{"compound": "Cr2SnTe4", "space_group": "Fd-3m", "method": "r²SCAN+rVV10", "per-atom electron population of the occupied Cr(3d) states": 4.9, "chromium 3d band centre (filled states only, Fermi level at zero) [eV]": -2.55, "per-atom electron population of the occupied Sn(5s) states": 1.7, "tin 5s band centre (filled states only, Fermi level at zero) [eV]": -7.16, "per-atom electron population of the occupied Sn(5p) states": 2.1, "per-atom electron population of the occupied Te(5s) states": 1.8}
{"compound": "orthorhombic PdCa₃P₂", "space_group": "Pnma", "method": "r²SCAN", "per-atom electron population of the occupied Pd(4d) states": 9.5, "occupied Pd 4d band center relative to the valence band maximum [eV]": -3.28, "per-atom electron population of the occupied P(3p) states": 4.7, "occupied P 3p band center relative to the valence band maximum [eV]": -2.55}
{"compound": "triclinic C₇H₅Cl₂NO", "space_group": "P1̄", "method": "r²SCAN+rVV10", "per-atom electron population of the occupied C(2p) states": 2.7, "occupied C 2p band center relative to the valence band maximum [eV]": -5.02, "per-atom electron population of the occupied H(1s) states": 0.6, "occupied H 1s band center relative to the valence band maximum [eV]": -6.14, "per-atom electron population of the occupied O(2p) states": 4.5, "occupied O 2p band center relative to the valence band maximum [eV]": -4.51}
{"compound": "tetragonal Ga₄Ir₃MgCa₂", "space_group": "P4̄m2", "method": "r²SCAN", "per-atom electron population of the occupied Ir(5d) states": 8.3, "iridium 5d band centre (filled states only, Fermi level at zero) [eV]": -2.52, "per-atom electron population of the occupied Ga(4s) states": 1.3, "gallium 4s band centre (filled states only, Fermi level at zero) [eV]": -6.90, "per-atom electron population of the occupied Ga(4p) states": 2.4, "gallium 4p band centre (filled states only, Fermi level at zero) [eV]": -3.22}
{"compound": "monoclinic Sc₂BaO₄", "space_group": "C2/c", "method": "r²SCAN", "per-atom electron population of the occupied Ba(5p) states": 5.9, "occupied Ba 5p band center relative to the valence band maximum [eV]": -10.47, "per-atom electron population of the occupied Sc(3d) states": 1.3, "occupied Sc 3d band center relative to the valence band maximum [eV]": -2.22, "per-atom electron population of the occupied O(2p) states": 5.1, "occupied O 2p band center relative to the valence band maximum [eV]": -1.68}
{"compound": "Rb4SnSiS6", "space_group": "Cm", "method": "r²SCAN+rVV10", "per-atom electron population of the occupied Rb(4p) states": 6.0, "occupied Rb 4p band center relative to the valence band maximum [eV]": -9.89, "per-atom electron population of the occupied Sn(5s) states": 1.1, "occupied Sn 5s band center relative to the valence band maximum [eV]": -8.00, "per-atom electron population of the occupied Sn(5p) states": 2.0, "per-atom electron population of the occupied Si(3p) states": 2.2}
{"compound": "monoclinic GaTi₈Si₂", "space_group": "C2/m", "method": "r²SCAN", "per-atom electron population of the occupied Ti(3d) states": 3.0, "titanium 3d band centre (filled states only, Fermi level at zero) [eV]": -1.41, "per-atom electron population of the occupied Ga(4s) states": 1.2, "gallium 4s band centre (filled states only, Fermi level at zero) [eV]": -6.84, "per-atom electron population of the occupied Ga(4p) states": 2.8, "gallium 4p band centre (filled states only, Fermi level at zero) [eV]": -2.38}
{"compound": "RbNdO2", "space_group": "R-3m", "method": "r²SCAN", "per-atom electron population of the occupied Rb(4p) states": 5.9, "occupied Rb 4p band center relative to the valence band maximum [eV]": -9.89, "per-atom electron population of the occupied Nd(5d) states": 1.3, "occupied Nd 5d band center relative to the valence band maximum [eV]": -1.40, "per-atom electron population of the occupied O(2p) states": 5.0, "occupied O 2p band center relative to the valence band maximum [eV]": -0.87}
{"compound": "Mo(SO4)2", "space_group": "P-1", "method": "r²SCAN+U+rVV10", "per-atom electron population of the occupied Mo(4d) states": 3.7, "occupied Mo 4d band center relative to the valence band maximum [eV]": -3.64, "per-atom electron population of the occupied S(3p) states": 1.3, "occupied S 3p band center relative to the valence band maximum [eV]": -6.95, "per-atom electron population of the occupied O(2p) states": 4.8, "occupied O 2p band center relative to the valence band maximum [eV]": -3.76}
{"compound": "orthorhombic Al₃PdNb₁₂", "space_group": "Pmmm", "method": "r²SCAN", "per-atom electron population of the occupied Nb(4d) states": 4.3, "niobium 4d band centre (filled states only, Fermi level at zero) [eV]": -1.93, "per-atom electron population of the occupied Pd(4d) states": 9.0, "palladium 4d band centre (filled states only, Fermi level at zero) [eV]": -4.20, "per-atom electron population of the occupied Al(3p) states": 2.2, "aluminum 3p band centre (filled states only, Fermi level at zero) [eV]": -2.55}
{"compound": "MgAg4Zn8", "space_group": "Pmm2", "method": "r²SCAN", "per-atom electron population of the occupied Ag(4d) states": 9.9, "silver 4d band centre (filled states only, Fermi level at zero) [eV]": -5.39, "per-atom electron population of the occupied Zn(3d) states": 10, "zinc 3d band centre (filled states only, Fermi level at zero) [eV]": -7.76}
{"compound": "CaYAg3", "space_group": "Cmcm", "method": "r²SCAN", "per-atom electron population of the occupied Y(4d) states": 2.0, "yttrium 4d band centre (filled states only, Fermi level at zero) [eV]": -2.08, "per-atom electron population of the occupied Ag(4d) states": 9.8, "silver 4d band centre (filled states only, Fermi level at zero) [eV]": -5.13}
{"compound": "tetragonal GaCu₂Sc₂", "space_group": "P4/mbm", "method": "r²SCAN", "per-atom electron population of the occupied Sc(3d) states": 1.9, "scandium 3d band centre (filled states only, Fermi level at zero) [eV]": -1.94, "per-atom electron population of the occupied Cu(3d) states": 9.7, "copper 3d band centre (filled states only, Fermi level at zero) [eV]": -3.60, "per-atom electron population of the occupied Ga(4s) states": 1.3, "gallium 4s band centre (filled states only, Fermi level at zero) [eV]": -6.40}
{"compound": "hexagonal Ti₂MnBa₃O₉", "space_group": "P6₃mc", "method": "r²SCAN+U", "per-atom electron population of the occupied O(2p) states": 5.1, "occupied O 2p band center relative to the valence band maximum [eV]": -2.10}
{"compound": "cubic InAuHf₆", "space_group": "Pm3̄", "method": "r²SCAN", "per-atom electron population of the occupied In(5p) states": 2.5, "indium 5p band centre (filled states only, Fermi level at zero) [eV]": -2.65}
{"compound": "trigonal PaH₂P₂O₆", "space_group": "P3̄m1", "method": "r²SCAN+rVV10", "per-atom electron population of the occupied P(3p) states": 1.4, "occupied P 3p band center relative to the valence band maximum [eV]": -8.61, "per-atom electron population of the occupied O(2p) states": 4.8, "occupied O 2p band center relative to the valence band maximum [eV]": -6.03}